1. triclinic SrZnSn(PO4)2 (P-1), O vacancy defect, lattice site 2i, frac. coords [0.17, 0.49, 0.39]: r²SCAN with HSE06 band edges (remark: further charges may be stable) transition level above valence band (+2/0) 1.87 eV, transition level below conduction band (+2/0) 2.66 eV